Calculated properties

With DFT (PBEsol), we obtain for ordered RuGe0.25Si0.75 (#146) a cell volume V (hexagonal axes) of 317.8 Å³, a number of atoms in the cell of 24 and a volume per atom of 13.24 Å³.
With HSE06 hybrid DFT, we obtain for CaZn2Al2 (#129) a cell volume V of 197.4 Å³, a number of formula units Z of 2 and a volume per atom of 19.74 Å³.
Calculations on Ba2Ir3In (#166) with r2SCAN meta-GGA yield a cell volume V (hexagonal axes, Z = 3) of 392.6 Å³.
With r2SCAN meta-GGA, we obtain for Mn4SiSb2 (#140) a cell volume V (Z = 4) of 492.5 Å³.